crystal  symmetry  method  result
galena (PbS)  -  GGA-PBE  cell volume (8 atoms) 216.0 Å³
Ga₃Al₂P₄Sb  R3m  GFN1-xTB (tight binding)  cell volume (hexagonal axes) 693.0 Å³; number of formula units Z 3
LaMoGa intermetallic  Pmma  r²SCAN  cell volume (48 atoms) 1150 Å³
KTlH₂Br₄  I422  r2SCAN+SOC  cell volume V (16 atoms) 445.1 Å³; volume per atom 27.82 Å³